Simulation summary

ZrBe₂ [P6/mmm]; r2SCAN; density 4.43 g/cm³; cohesive energy 4.61 eV/atom; states at Fermi level 0.559 per eV per atom; vs lab value: density = 4.429 g/cm³ (X-ray density)
Al₂WO₆ [P3̄1m]; r2SCAN; density 6.62 g/cm³; energy above competing phases 35 meV/atom; cohesive energy 6.41 eV/atom